Computed values

## MnInCr4S8 in F-43m
r2SCAN meta-GGA results
energy above hull (E_hull): 11 meV atom⁻¹
cohesive energy per atom: 4.10 eV/atom
DOS at E_F: 0.34 per eV per atom
Sommerfeld parameter γ from the bare DOS at E_F: 11.2 mJ/(mol K²)
density: 3.96 g/cm3

## Nb2NiTe2Se4 in C2/m
r²SCAN+rVV10 results
energy above hull (E_hull): 121 meV atom⁻¹
cohesive energy per atom: 4.44 eV/atom
DOS at E_F: 0.25 per eV per atom
Sommerfeld parameter γ from the bare DOS at E_F: 5.22 mJ/(mol K²)
density: 6.26 g/cm3
formation energy per atom including spin-orbit coupling: -0.632 eV/atom

## FeCo3 in Pmma
r2SCAN meta-GGA results
energy above hull (E_hull): 30 meV atom⁻¹
cohesive energy per atom: 4.79 eV/atom
DOS at E_F: 0.77 per eV per atom
Sommerfeld parameter γ from the bare DOS at E_F: 7.24 mJ/(mol K²)
density: 8.64 g/cm3

## Ba2SrPd in Immm
r²SCAN+rVV10 results
energy above hull (E_hull): 0.0 meV atom⁻¹
cohesive energy per atom: 3.05 eV/atom
DOS at E_F: 0.50 per eV per atom
Sommerfeld parameter γ from the bare DOS at E_F: 4.68 mJ/(mol K²)
density: 4.10 g/cm3